DFT results

- RhO₂H (Pmn2₁, no. 31): DFT-r2SCAN electron mass (along c) 1.6 m_e, electron mass (along a) 1.8 m_e, electron mass (along b) 2.2 m_e
- film of Hf₃Ge(110) on NdNbO₄(010): r²SCAN+rVV10 shortest distance across 2.10 Å, interface dipole -0.148 eV
- Mg2Rh5GeB2 (P4/mbm), electrons: r²SCAN + SOC (remark: The undoped crystal's own electrons and holes change the coefficient by 10 μV/K or more up to 10²¹ per cm³ at 300 K, up to 10²¹ at 600 K and up to 10²¹ at 900 K, and the second set's often at heavier doping and lower temperature too. Those values, of which some even have their sign reversed, hang on the overlap, and on giving electrons and holes the same relaxation time. r2SCAN can close a real gap) Seebeck coefficient at 300 K (doping 1e+18 per cm³) 22 μV/K, Seebeck coefficient at 300 K (doping 1e+19 per cm³) 22 μV/K, Seebeck coefficient at 300 K (doping 1e+20 per cm³) 22 μV/K, Seebeck coefficient at 300 K (doping 1e+21 per cm³) 9 μV/K
- (101̄)-oriented Ir₈Ca₄As₇ surface (P2₁/m, no. 11), Ir termination above Ca and, on the other side, As termination above Ir, Ca, CaIr₂As, As, Ir, Ir, As, CaIr₂As, Ca, Ir, As and CaIr: DFT-r2SCAN mean surface energy 1.10 J/m², mean tensile surface stress averaged over directions 0.8 N/m
- K4Ag3O6 (C2/m): r²SCAN shifted to the HSE06 gap calculated onset above band gap 0.01 eV, onset of direct absorption at 10 per μm 1.05 eV, direct absorption at 589 nm 0.00 per μm, efficiency of an ideal solar cell 0.5 μm thick by direct absorption 19.5 %
- InLiCs₂F₆ (P3̄m1, no. 164): DFT-PBEsol elastic constant C33 69.56 GPa, elastic constant C44 3.69 GPa, Poisson's ratio (Hill average) 0.334, longitudinal speed of sound in a polycrystal 2.763 km/s, transverse speed of sound in a polycrystal 1.378 km/s, elastic Debye temperature 174.9 K
- (101̄1)-oriented Bi₂Zn₂Ca surface (P3̄m1, no. 164), 7.0 Å film: DFT-PBEsol surface electron affinity 4.26 eV
- YSiF₇ (P2₁, no. 4): DFT-r2SCAN (remark: signs depend on the cell's orientation) electrons' part of the Pockels coefficient (r12) -0.10 pm/V, electrons' part of the Pockels coefficient (r32) -0.05 pm/V, electrons' part of the Pockels coefficient (r52) -0.09 pm/V, electrons' part of the Pockels coefficient (r61) -0.10 pm/V, electrons' part of the Pockels coefficient (r43) -0.05 pm/V, electrons' part of the Pockels coefficient (r63) -0.09 pm/V
- Sr3W2O9 (C2/c): a photodiode's simulation (drift-diffusion, with HSE06's gap and AMSET on r²SCAN's bands) photodiode bandwidth 0.51 GHz, bandwidth-efficiency product 0.51 GHz, saturation current density 160.3 A/cm², quantum efficiency at 248 nm 100 %
- double perovskite ReLuBa₂O₆: DFT-r2SCAN mean Bader charge (Ba) 1.58 e, mean Bader charge (Lu) 2.15 e, mean Bader charge (Re) 2.56 e, mean Bader charge (O) -1.31 e
- BiCdSrH (P4/nmm, no. 129): DFT-r2SCAN energy above hull 0.0 meV/atom, cohesive energy 2.44 eV/atom, density 7.01 g/cm³, formation energy with spin-orbit coupling -0.555 eV/atom
- Ga₂Pd₂YCa (P3̄m1, no. 164): DFT-r2SCAN absorption of a small sphere in water (400 to 700 nm) 35 μm²/μm³, absorption of a small sphere in water (700 to 1350 nm) 5.2 μm²/μm³
- ordered Cd₀.₅Zn₀.₅O (P4̄m2, no. 115): DFT-r2SCAN electron Frohlich coupling 0.347, electron polaron binding 20 meV, hole Frohlich coupling 1.11, hole polaron binding 66 meV, mean longitudinal polar phonon 58 meV
- antifluorite Na2Se (Fm-3m), Cl on Se's site: r²SCAN+rVV10 with HSE06 band edges transition level above valence band (+1/0) 2.96 eV, transition level below conduction band (+1/0) 0.09 eV
- ordered Hf₀.₅Zr₀.₅Ir₃ (P4/mmm, no. 123): DFT-r2SCAN electrons per atom (filled shells, Hf 5d) 3.1, band centre from the Fermi level (filled shells, Hf 5d) -3.32 eV, electrons per atom (filled shells, Zr 4d) 3.1, band centre from the Fermi level (filled shells, Zr 4d) -3.19 eV, electrons per atom (filled shells, Ir 5d) 7.9, band centre from the Fermi level (filled shells, Ir 5d) -3.02 eV
- ordered Cd₂PdGa₀.₅Al₀.₅ (P6̄m2, no. 187): DFT-r2SCAN resistivity at 300 K 8.7 μΩ cm